At the a fit to the RPA's screening (on r2SCAN's bands) level, pyrite-type MgSe<sub>2</sub> shows a screening parameter of 1.22 Å⁻¹.
According to a fit to the RPA's screening (on r2SCAN's bands), ilmenite CdSnO3 (space group R-3) has a screening parameter of 1.42 Å⁻¹.
At the a fit to the RPA's screening (on r2SCAN's bands) level, ZnAl<sub>2</sub>S<sub>4</sub> (space group I-4) shows a screening parameter of 1.26 Å⁻¹.
At the a fit to the RPA's screening (on r2SCAN's bands) level, half-Heusler LiMgBi shows a screening parameter of 1.06 Å⁻¹.